First-principles data

Formula & Space group & Case & Functional & Remark & Result \\
\hline
ZnInAsTe & R3m & (01-18) surface, ending in half a plane of InAs over ZnTe, from the bulk band edges & r2SCAN+rVV10 & - & E_vac − E_CBM 4.56 eV \\
intermetallic Mg2RhAu3Zn10 & Cm, monoclinic & - & HSE06 & - & calculated E_gap 0.00 eV \\
Y3Si6N11 & P4bm, tetragonal & Cl interstitial defect & r2SCAN, against HSE06's band edges & - & position of the defect's donor level below E_CBM 3.53 eV; depth of the defect's deepest level from the nearer band edge 0.96 eV; acceptor ionisation energy (E_A − E_V) 0.96 eV \\
titanium tin oxide (TiSnO4) & I4_1md, tetragonal & - & r2SCAN & - & r2SCAN-calculated ε_inf 5.36 \\
CdGaON & Pca2_1, orthorhombic & conduction electrons & r2SCAN+SOC & The undoped crystal's own electrons and holes change the coefficient by 10 μV/K or more up to 10¹⁸ per cm³ at 900 K, and the second set's often at heavier doping and lower temperature too. Those values hang on the gap, and on giving electrons and holes the same relaxation time. r2SCAN usually makes a gap too narrow. HSE06 gives these bands a gap of 1.64 eV & Seebeck coefficient (1e+18 cm⁻³ doping, 900 K) -390 μV K⁻¹; Seebeck coefficient (1e+19 cm⁻³ doping, 900 K) -217 μV K⁻¹; Seebeck coefficient (1e+20 cm⁻³ doping, 900 K) -82 μV K⁻¹ \\
lanthanum manganese ruthenium arsenide (LaMnRuAs2) & I-4m2, tetragonal & - & r2SCAN & - & La 5d contribution to N(E_F) in states per eV per La atom 0.36; La 4f contribution to N(E_F) in states per eV per La atom 0.11; Mn 3d contribution to N(E_F) in states per eV per Mn atom 0.29; Ru 4d contribution to N(E_F) in states per eV per Ru atom 0.83; As 4s contribution to N(E_F) in states per eV per As atom 0.022; As 4p contribution to N(E_F) in states per eV per As atom 0.24 \\
scandium hafnium palladium germanide (ScHf2Pd4Ge4) & Immm, orthorhombic & - & r2SCAN & - & reflectance dip wavelength 570 nm; reflectance at the dip minimum 47 % \\
ordered In0.125Ga0.875Sb & F-43m, cubic & absolute temperature 300 K & r2SCAN+rVV10 & - & 100 × F_cubic/F_harmonic at classical thermal displacements 18; 4ph percentage of the scattering rate of heat-carrying modes 17 \\
lithium manganese phosphide (LiMnP) & Pbam, orthorhombic & (120)-oriented surface & r2SCAN & - & surface energy σ 0.61 J m-2 \\
cobalt bismuth selenide (CoBiSe) & Pmn2_1, orthorhombic & - & r2SCAN & - & density 9.689 g/cm³; mean NN distance 2.456 Å; cell length a 3.778 Å; length of lattice vector b 5.144 Å; lattice parameter c 6.118 Å; mean distance d_avg of the 3 nearest atoms from the Se site 2.433 Å \\
ordered Ba0.5Sr0.5As & P-62m, hexagonal & - & HSE06 & - & calculated E_gap 0.92 eV \\
Y4Te3S4 & C2/m, monoclinic & p-type carriers & r2SCAN+SOC & - & Seebeck coefficient (1e+18 cm⁻³ doping, 900 K) 726 μV K⁻¹; Seebeck coefficient (1e+19 cm⁻³ doping, 900 K) 530 μV K⁻¹; Seebeck coefficient (1e+20 cm⁻³ doping, 900 K) 332 μV K⁻¹; Seebeck coefficient (1e+21 cm⁻³ doping, 900 K) 133 μV K⁻¹ \\